Computed values

compound, space group, method, calculated Kane energy of the transition across the least direct gap [eV]
Mg2BeP2, P3m1, r²SCAN, 0.07